Simulation summary

crystal  space group  theory  total magnetic moment [μB/formula unit]
Ni2TiAl  Fm-3m  OFR2  0.00
rhombohedral Sr2IrSi  R3m  r2SCAN  0.00